r2SCAN+rVV10 predicts that RbPrSe2(10-14) covered by MgCl2(0001) has a work of separation of 0.198 J/m², a shortest distance across of 3.55 Å and an interface dipole of -0.215 eV.

r²SCAN gives monoclinic FeSbS (P2_1/c, monoclinic) (evaluated at temperature T = 600 K) a frequency below which heat is carried (50%) of 65 cm-1 and a frequency below which heat is carried (90%) of 138 cm-1.

r²SCAN gives A15 Mo3Si (Pm-3n) (remark: metallic, and in good metals electrons carry most of the heat) an electronic thermal conductivity by Wiedemann Franz at 300 K of 56.00 W/(m K), a Debye mean of the sound speeds of 4.38 km/s, a highest sound speed in any direction of 7.44 km/s, a lowest sound speed in any direction of 3.66 km/s, an acoustic impedance of a polycrystal of 63.8 MRayl and a least lattice thermal conductivity at 300 K by Cahill's model of 1.15 W/(m K).

r2SCAN+U+rVV10 gives FeI2Br (Imm2) an energy above hull of 137 meV/atom, a density of 4.73 g/cm³ and a formation energy with spin-orbit coupling of -0.332 eV/atom.

r²SCAN gives Ba2Pt4Zn3In (P-4m2) a unscreened plasma energy of free electrons of 4.08 eV, a least unscreened plasma energy over polarisations of 2.91 eV, a lowest plasmon of 10.53 eV, a plasmonic quality −ε1/ε2 at 633 nm of 0.53, a sunlight absorbed by an opaque piece of 39 % and a daylight through a 10 nm film of 36 %.

r2SCAN+rVV10 gives orthorhombic Ta4BTe8 (Pbam, orthorhombic) an elastic constant (C11) of 30.5 GPa, an elastic constant (C12) of 14.8 GPa, an elastic constant (C13) of 8.7 GPa, an elastic constant (C22) of 78.1 GPa, an elastic constant (C23) of 20.6 GPa and an elastic constant (C33) of 106 GPa.

r²SCAN gives tetragonal SrAgAl3 (I4mm, tetragonal) a formation energy of -0.30 eV per atom.

r2SCAN+U gives CrV3O8 (Cm) a hole mass (along b) of 2.3 m_e and a hole mass (at 11° from [101]) of 14 m_e.

r2SCAN+U predicts that layered LiCrO2 (R-3m) has a mean electron effective mass of 4.00 electron masses.

r2SCAN+D3(BJ) predicts that monoclinic HfZr2TiS8 (Pm, monoclinic) has a hole mass (harmonic mean over directions) of 0.730 m_e.

r²SCAN predicts that Sc5Ni2Te (I4/mcm) has an interband ε2 (0.5 eV) of 75, an interband ε2 (0.75 eV) of 52, an interband ε2 (1 eV) of 36, an interband ε2 (1.25 eV) of 28, an interband ε2 (1.5 eV) of 22 and an interband ε2 (2 eV) of 15.

r²SCAN gives orthorhombic CaLaCu4 (Immm, orthorhombic) a resistivity at 300 K of 27.0 μΩ cm.